Calculated properties

r2SCAN + spin-orbit coupling run on rock-salt PbTe (Fm-3m), electrons (remark: The undoped crystal's own electrons and holes change the coefficient by 10 μV/K or more up to 10¹⁸ per cm³ at 300 K, up to 10¹⁹ at 600 K and up to 10¹⁹ at 900 K, and the second set's often at heavier doping and lower temperature too. Those values hang on the gap, and on giving electrons and holes the same relaxation time. r2SCAN usually makes a gap too narrow. HSE06 gives these bands a gap of 0.20 eV) finished: highest power factor over relaxation time (with a coefficient of at least 100 microvolt per K, 300 K) = 4.4 ×10¹⁰ W/(m K² s), highest power factor over relaxation time (with a coefficient of at least 100 microvolt per K, 600 K) = 16 ×10¹⁰ W/(m K² s), highest power factor over relaxation time (with a coefficient of at least 100 microvolt per K, 900 K) = 52 ×10¹⁰ W/(m K² s)
r2SCAN+rVV10 run on monoclinic Pt1 Se4 W1 (Cm, No. 8) finished: formation energy = -0.43 eV per atom
TM run on tetragonal Ba1 Ca2 O1 P2 Sr1 (I4mm, No. 107) finished: volume = 24.4 Å³ per atom
r2SCAN+rVV10 run on orthorhombic Ca3 Ge1 Se4 (Pmm2, No. 25) finished: field gradient Vzz (Ge) = 5.53 ×10²¹ V/m², field gradient's asymmetry (Ge) = 0.26, quadrupole coupling size (Ge) = 26.2 MHz, highest NQR line (Ge) = 4.35 MHz
DFT-r2SCAN run on Rh3Pt3Sn2 (Pmmm) finished: states at the Fermi level = 0.66 per eV per atom
DFT-r2SCAN run on hexagonal Ir3 Lu2 Os1 (P6₃/mmc, No. 194) finished: net magnetic moment = 0.00 μB per atom
GW (G0W0@HSE06) run on half-Heusler YPdBi finished: quasiparticle weight at valence top = 0.75, quasiparticle weight at conduction bottom = 0.76
DFT-r2SCAN run on tetragonal Al2 Cr1 S4 (I-4, No. 82), absolute temperature 600 K finished: lattice thermal conductivity within one 100 nm grain (a) = 2.3 W/(m K), lattice thermal conductivity within one 100 nm grain (b) = 2.3 W/(m K), lattice thermal conductivity within one 100 nm grain (c) = 2.1 W/(m K)
DFT-r2SCAN run on orthorhombic Ge1 Rh1 Ta1 (Pnma, No. 62), neutral missing Ge atom, germanium-rich environment finished: unrelaxed formation energy = 3.95 eV, change of net moment = 0.0 μB
DFT-r2SCAN run on orthorhombic Al10 Cr2 Mg1 (Cmcm, No. 63) finished: magnetisation = 0.28 T, spin polarisation at Fermi level = -34 %
r2SCAN+rVV10 run on Im-3m Na(110) on Pnma TaVO5(100) (remark: this method failed a lab check: work of separation) finished: work of separation = 1.30 J/m²
DFT-r2SCAN run on monoclinic Au3 Ge1 La1 (Cm, No. 8) finished: unscreened plasma energy of free electrons = 4.47 eV, least unscreened plasma energy over polarisations = 4.28 eV, lowest plasmon = 11.19 eV, plasmonic quality −ε1/ε2 at 633 nm = 0.59, sunlight absorbed by an opaque piece = 39 %, daylight through a 10 nm film = 29 %
DFT-r2SCAN run on triclinic Ba2 F18 Mg7 (P-1, No. 2) finished: mean electron effective mass = 0.52 electron masses
DFT-r2SCAN run on monoclinic Cu3 Pd2 Ti2 (C2/m, No. 12) finished: mean Bader charge (Ti) = 1.48 e, mean Bader charge (Pd) = -0.94 e, mean Bader charge (Cu) = -0.36 e
r2SCAN+U run on trigonal ordered Hf₀.₈Ti₀.₂O (P31m, No. 157) finished: density = 11.54 g/cm³, energy above competing phases = 128 meV/atom
DFT-r2SCAN run on orthorhombic Hf1 O2 (Pmn2₁, No. 31), (100) surface plane, thickness t = 3.4 Å finished: surface energy = 1.38 J/m²